r²SCAN+rVV10 predicts that KZnGaBr4 in P21/m has an energy separation between the two highest valence bands of 0.00 eV.

r2SCAN predicts that CaZn3F8 in Cm has an energy separation between the two highest valence bands of 0.04 eV.